Calculated properties

compound; space group; functional; result
NaMgN; P4/nmm; r²SCANh; "cell volume 80.40 Å³; number of formula units Z 2; volume per atom 13.40 Å³"
Zn(OH)F; Pnma; r²SCAN; cell volume (Z = 4) 149.3 Å³
InCl; Fm-3m; LDA; "cell volume 231.2 Å³; number of formula units Z 4"
WSSe; P-6m2; PBE+D3(BJ); "cell volume (6 atoms) 111.5 Å³; volume per atom 18.58 Å³"